DFT results

Formula	Symmetry	Method	Volume of the unit cell [Å³]	Number of formula units Z
Ca5In2Sb6	Pbam	HSE06+D3	744.1	2